Simulation summary

| formula | symmetry | functional | unit cell volume [Å³] | number of atoms in the cell |
|---|---|---|---|---|
| SiHCl | No. 62 | r2SCAN+rVV10 | 251.5 | 12 |